r²SCAN predicts that KInCl4 (I41/a) has a m_e* of 0.60 m0.
r2SCAN with HSE06 band edges gives a N_{O} center in anorthite (CAS2) (No. 2) (site 2i at 0.01 0.07 0.33) a no-phonon line energy for electron trapping by the defect in charge state 0 of 3.41 eV, a Franck-Condon shift d_FC for capture of an electron by a center of charge 0 of 1.42 eV, an average phonon energy ⟨ħω⟩ for electron trapping at a defect of charge 0 of 77 meV, a lower limit of the Huang-Rhys parameter for electron capture at q = 0 of 18.3, a classical NMP barrier (e⁻ capture, initial charge state 0) of 0.70 eV and a PL band maximum ħω_max for radiative capture of a CBM electron in charge state 0 of 1.99 eV.
r2SCAN+U predicts that Rb3Pb2CoF9 (No. 164) has an energy above the convex hull of 44 meV per atom, a density of 5.28 g cm⁻³ and an energy of formation including the spin-orbit interaction of -2.616 eV/atom.
r²SCAN predicts that the a-Al2O3/crystalline MoVN2 interface (remark: a learned potential made the glass) has a vacuum WF of the gate electrode with the dielectric removed of 3.583 eV and a work of separation with slabs frozen at the interface geometry of 1.437 J/m2.
r2SCAN+U and HSE06 gives ZnCr2VO6 (P1) (remark: signs depend on the cell's orientation) a piezoelectric charge coefficient d11 of 0.8 pC/N, a piezoelectric charge coefficient d12 of -3.3 pC/N, a piezoelectric charge coefficient d13 of 0.0 pC/N, a piezoelectric charge coefficient d14 of 2.3 pC/N, a piezoelectric charge coefficient d15 of -9.7 pC/N and a piezoelectric charge coefficient d16 of -2.9 pC/N.
GGA-PBEsol predicts that Zn4NiAuGa2 (P4/mmm) has an E_form of -0.1 eV/atom.
HSE06+D3 predicts that ordered Hg0.5Cd0.5Te (No. 33) has a magnetization M of 0.0 μ_B/atom.
r²SCAN gives BaCaZnBi2 (No. 36) a calculated E_gap of 0.3 eV.
r²SCAN gives Sc4PdAl (No. 216) a palladium electric field gradient (V_zz) of 14.7 ×10²¹ V/m², a η_Q(Pd) of 0.00, a Pd quadrupolar coupling magnitude of 234 MHz, a highest zero-field quadrupole resonance frequency of the Pd nuclei of 70.2 MHz, an aluminum electric field gradient (V_zz) of 1.50 ×10²¹ V/m² and a η_Q(Al) of 0.00.
the RPA on formation and cohesion (on r2SCAN's orbitals) predicts that cubic strontium chloride has a cohesive energy in the random-phase approximation of 4.14 eV/atom and a formation energy E_f at the RPA level of -2.85 eV/atom. Experiment gives it a cohesive energy of 302.7 kcal/mol (298 K) and a formation enthalpy of -829 kJ/mol, or -2.86 eV/atom (298 K).
HSE06+SOC predicts that electrons in Ca2Ti2SnO8 (C2/m) has a Seebeck coefficient α for a doping density of 1e+18/cm³ at 900 K of -787 μV K⁻¹, a Seebeck coefficient α for a doping density of 1e+19/cm³ at 900 K of -589 μV K⁻¹, a Seebeck coefficient α for a doping density of 1e+20/cm³ at 900 K of -390 μV K⁻¹ and a Seebeck coefficient α for a doping density of 1e+21/cm³ at 900 K of -192 μV K⁻¹.
r²SCAN gives Fe3Ni4Pt (No. 51) a cell volume per atom of 12 Å3/atom.
r2SCAN+rVV10 with HSE06 band edges gives a H_{i} center in monoclinic gallium telluride (No. 12) a charge-state transition level (-/+) referenced to the VBM of 0.83 eV and a charge-state transition level (-/+) under the CBM of 0.86 eV.
r2SCAN+rVV10 gives La4PtSe3 (No. 65) a density of states at the Fermi energy including spin-orbit interaction of 0.62 per eV per atom.
B3LYP gives Re3B (No. 63) an E_form of -0.2 eV/atom.
r²SCAN predicts that Ba6Au2In (No. 71) has a total spin magnetization with SOC of 0.42 μB per formula unit.
r²SCAN predicts that ordered Mg3In0.8Al0.2 (No. 123) has an incompressibility of 46 GPa.
r²SCAN gives SrPt2Sb2 (No. 12) a strontium electric field gradient (V_zz) of -4.79 ×10²¹ V/m², a η_Q(Sr) of 0.36, a Sr quadrupolar coupling magnitude of 35.3 MHz, a highest zero-field quadrupole resonance frequency of the Sr nuclei of 5.82 MHz, an antimony electric field gradient (V_zz) of 18.9 ×10²¹ V/m² and a η_Q(Sb) of 0.21.
DFT-LDA predicts that BaHfP2 (No. 166) has a density of states within about 0.2 eV of the Fermi energy of 0.198 states/eV per atom and an average Fermi velocity of 5.742 10⁵ m/s.
r2SCAN+rVV10 gives As31Ge31S38 glass (remark: a learned potential made the glass; this method failed its lab check; its conductivities tend to be low) a thermal conductivity (Allen-Feldman, 300 K) of 0.215 W m-1 K-1 and a 300 K thermal diffusivity of 0.142 mm²/s.
r2SCAN+rVV10 predicts that tin(II) methylphosphonate (No. 14) has a C46 of -1.9 GPa.
r2SCAN+SOC predicts that MnAu6Ga (No. 12) has a magnetocrystalline anisotropy constant of 0.26 MJ/m³, an E_MCA of 0.22 meV per magnetic atom, a magnetic anisotropy field H_K of 1.7 T, a magnetic hardness parameter √(K/(μ₀M_s²)) of 1.50, an upper bound on (BH)_max of 29 kJ/m³ and a net spin magnetization of 0.38 T.
r²SCAN gives a LiLaLuBiO6(001) slab (No. 4) an E_surf of 0.9 J/m2.
r2SCAN with HSE06 band edges gives interstitial H in epsilon-Ag2V4O11 (C2/m) a charge-state transition level (0/+) referenced to the VBM of 1.87 eV and a charge-state transition level (0/+) under the CBM of 0.03 eV.